Simulation summary

LDA gives Sc2Rb2F4Br3Cl [I4mm] an energy of mixing from RbScF2Cl2 and RbScF2Br2 in the P4/mmm structure of 2.420 meV/atom.